First-principles data

With r²SCAN, we obtain for Li$_3$Ac$_2$InPb$_4$ (P$\bar{4}$m2) an E_above_hull of 0.0 meV/atom, an E$_{coh}$ of 3.13 eV/atom, a DOS(E$_F$) of 0.13 per eV per atom, an unenhanced Sommerfeld coefficient γ of 3.0 mJ/(mol K²), a ρ$_{calc}$ of 8.76 g/cm^3 and a DFT+SOC formation energy of -0.614 eV/atom.
Calculations on BaAu$_5$Sn$_2$ (Immm) with r²SCAN yield an E_above_hull of 25 meV/atom, an E$_{coh}$ of 3.61 eV/atom, a DOS(E$_F$) of 0.36 per eV per atom, an unenhanced Sommerfeld coefficient γ of 6.80 mJ/(mol K²), a ρ$_{calc}$ of 11.99 g/cm^3 and a DFT+SOC formation energy of -0.395 eV/atom.
With r²SCAN, we obtain for Mg2AgAl3 (P63/mmc) an E_above_hull of 8 meV/atom, an E$_{coh}$ of 2.93 eV/atom, a DOS(E$_F$) of 0.36 per eV per atom, an unenhanced Sommerfeld coefficient γ of 5.04 mJ/(mol K²) and a ρ$_{calc}$ of 3.64 g/cm^3.
With r²SCAN, we obtain for B$_2$Ru$_3$Tb (P6/mmm) an E_above_hull of 3 meV/atom, a DOS(E$_F$) of 0.59 per eV per atom, an unenhanced Sommerfeld coefficient γ of 8.40 mJ/(mol K²) and a ρ$_{calc}$ of 10.24 g/cm^3.
Calculations on CoNi4Zn3 (P4/mmm) with r²SCAN yield an E_above_hull of 33 meV/atom, an E$_{coh}$ of 3.63 eV/atom, a DOS(E$_F$) of 0.47 per eV per atom, an unenhanced Sommerfeld coefficient γ of 8.88 mJ/(mol K²) and a ρ$_{calc}$ of 8.95 g/cm^3.
Calculations on Pt$_5$As$_2$ (C2/c) with r²SCAN yield an E_above_hull of 0.0 meV/atom, an E$_{coh}$ of 5.15 eV/atom, a DOS(E$_F$) of 0.45 per eV per atom, an unenhanced Sommerfeld coefficient γ of 7.49 mJ/(mol K²), a ρ$_{calc}$ of 16.15 g/cm^3 and a DFT+SOC formation energy of -0.233 eV/atom.
With r²SCAN, we obtain for PuSn$_2$ (I4$_1$/amd) an E_above_hull of 10 meV/atom, an E$_{coh}$ of 3.74 eV/atom, a DOS(E$_F$) of 0.95 per eV per atom, an unenhanced Sommerfeld coefficient γ of 6.69 mJ/(mol K²), a ρ$_{calc}$ of 10.16 g/cm^3 and a DFT+SOC formation energy of -0.467 eV/atom.
With r²SCAN, we obtain for Pr2Ni12P7 (P-6) an E_above_hull of 37 meV/atom, a DOS(E$_F$) of 0.44 per eV per atom, an unenhanced Sommerfeld coefficient γ of 21.6 mJ/(mol K²) and a ρ$_{calc}$ of 7.51 g/cm^3.
Calculations on CuIn$_3$As$_2$Te$_2$ (P$\bar{4}$m2) with r2SCAN+rVV10 yield an E_above_hull of 1 meV/atom, an E$_{coh}$ of 3.25 eV/atom, a DOS(E$_F$) of 0.002 per eV per atom, an unenhanced Sommerfeld coefficient γ of 0.032 mJ/(mol K²), a ρ$_{calc}$ of 5.82 g/cm^3 and a DFT+SOC formation energy of -0.343 eV/atom.
With r²SCAN, we obtain for NpPtGa$_5$ (P4/mmm) an E_above_hull of 0.0 meV/atom, an E$_{coh}$ of 4.03 eV/atom, a DOS(E$_F$) of 0.38 per eV per atom, an unenhanced Sommerfeld coefficient γ of 6.23 mJ/(mol K²), a ρ$_{calc}$ of 10.05 g/cm^3 and a DFT+SOC formation energy of -0.553 eV/atom.
With r²SCAN, we obtain for TiV$_2$Sb (Ama2) an E_above_hull of 43 meV/atom, an E$_{coh}$ of 4.45 eV/atom, a DOS(E$_F$) of 1.06 per eV per atom, an unenhanced Sommerfeld coefficient γ of 10.04 mJ/(mol K²) and a ρ$_{calc}$ of 7.11 g/cm^3.
Calculations on La$_6$GaAl (I4/mmm) with r²SCAN yield an E_above_hull of 56 meV/atom, an E$_{coh}$ of 4.02 eV/atom, a DOS(E$_F$) of 0.94 per eV per atom, an unenhanced Sommerfeld coefficient γ of 17.76 mJ/(mol K²) and a ρ$_{calc}$ of 5.84 g/cm^3.